Simulation summary

r2SCAN run on Li2NiRhO4 (P2/m) finished: cell volume = 71.36 Å³, number of atoms in the cell = 8
HSE06 run on Ta2NbRu (P4/mmm) finished: cell volume (4 atoms) = 66.15 Å³
r2SCAN run on trigonal Mn-Fe-Ga compound MnFeGa (P3m1) finished: cell volume (6 atoms) = 79.44 Å³, volume per atom = 13.24 Å³
AM05 run on RbLi4La (P6/mmm) finished: cell volume (Z = 1) = 212.0 Å³